First-principles data

With r²SCAN+SOC, we obtain for Pd3AuZn4 (P4/mmm, No. 123) a unit cell volume of 114.8 Å³ and a number of atoms in the cell of 8.